{"formula": "Mg3SeO6", "sg": "R-3, rhombohedral", "case": "600 K", "xc": "r2SCAN", "median mean free path of heat-carrying phonons [nm]": 20, "median phonon group velocity (heat-carrying modes) [km/s]": 4.6, "median relaxation time of heat-carrying phonons [ps]": 4.2}
{"formula": "CaLi2SiO4", "sg": "I-42m, tetragonal", "case": "600 K", "xc": "r2SCAN", "median mean free path of heat-carrying phonons [nm]": 8.1, "median phonon group velocity (heat-carrying modes) [km/s]": 4.3, "median relaxation time of heat-carrying phonons [ps]": 1.5}
{"formula": "Ni4Ti3Sb4", "sg": "I-42m, tetragonal", "case": "600 K", "xc": "r2SCAN", "median mean free path of heat-carrying phonons [nm]": 54, "median phonon group velocity (heat-carrying modes) [km/s]": 2.9, "median relaxation time of heat-carrying phonons [ps]": 18}
{"formula": "TmOI", "sg": "P4/nmm, tetragonal", "case": "600 K", "xc": "r2SCAN+rVV10", "median mean free path of heat-carrying phonons [nm]": 5.0, "median phonon group velocity (heat-carrying modes) [km/s]": 2.3, "median relaxation time of heat-carrying phonons [ps]": 2.5}